First-principles data

crystal	symmetry	theory	remark	net magnetisation per formula unit [μ_B]
Nd3Te2	Pnma	r2SCAN	4f moments left out	0.00
Ca2MnReO6	R3	r2SCAN	-	0.00